Calculated properties

crystal & space group & theory & energy per atom referenced to the Fd3̄m structure [meV atom⁻¹] \\
\hline
titanium carbide Ti₂C & Pbcn & PET-OMAD-S (machine-learned potential) & 42.04 \\